DFT results

KLaSe₂ in #166, lattice fixed to that of KSmSe₂ by HSE06 -> computed E_g^dir 3.230 eV
elemental silicon in #11, under 4 GPa by GFN1-xTB (tight binding) -> computed E_g^dir 0.314 eV; vs experiment: Si (diamond, Fd-3m) at ambient pressure: smallest direct gap 3.4 eV (approximate)
Ag₂CdGeSe₄ in #82 by HSEsol -> computed E_g^dir 1.028 eV
Na₃LuBr₆ in #146, lattice fixed to that of Na₃LuCl₆ by HSE06 -> computed E_g^dir 6.107 eV
C₈H₁₂S₄ in #2 by r²SCAN+D3(BJ) -> computed E_g^dir 1.698 eV
RbMgAs in #129, lattice fixed to that of RbMgSb by rSCAN -> computed E_g^dir 1.019 eV
lutetium sesquiselenide in #11 by HSE06 -> computed E_g^dir 1.706 eV, ΔE (vs. R-3c phase) 61.33 meV/atom
SnPb4Se2Te3 in R3m by r2SCAN -> computed E_g^dir 0.617 eV
BeCd2O3 in Imm2, -2.4% biaxial strain in the (001) plane, other dimensions held by PBEsol -> computed E_g^dir 0.483 eV
Zn₃S₂Se in #31 by B1WC -> computed E_g^dir 2.560 eV
LaTiBiO₆ in #149 by DD-r²SCANH+SOC -> computed E_g^dir 4.212 eV
LiSb3O4Cl2 in Amm2, +3% biaxial strain in the (100) plane, other dimensions held by HSE06 -> computed E_g^dir 3.369 eV, strain energy 10.81 meV/atom, average of the two in-plane principal stresses (tension taken as positive) 3.164 GPa